{"compound": "Pd4Ni2Ge2Si", "space_group": "Amm2", "method": "PET-OMat-S (machine-learned potential)", "unit cell volume (18 atoms) [Å³]": 251.4}
{"compound": "Ta₅W₅Mo₂", "space_group": "C2/m", "method": "r2SCAN meta-GGA", "unit cell volume [Å³]": 398.4, "number of atoms in the cell": 24}